Calculated properties

At the DFT-HSE06 level, cubic MoC [Fm-3m] shows an energy relative to the WC-type phase of 358.3 meV/atom.